When CoSi (P213) is measured, the heat capacity is 43.6 J/(mol K) (298 K).
Task: estimate the r2SCAN, harmonic, at constant volume result for CoSi (P2₁/c).
Answer: harmonic heat capacity at 298 K by r2SCAN 41.8 J/(mol K)

Q: What does r²SCAN give for CoP₃Si₃ (P2₁)?
A: The isochoric molar heat capacity at 50 K is 9.8 J/(mol K), the isochoric molar heat capacity at 100 K is 48.3 J/(mol K), the isochoric molar heat capacity at 200 K is 112.0 J/(mol K), the isochoric molar heat capacity at 298 K is 140.7 J/(mol K), the isochoric molar heat capacity at 600 K is 165.2 J/(mol K) and the isochoric molar heat capacity at 1000 K is 170.8 J/(mol K).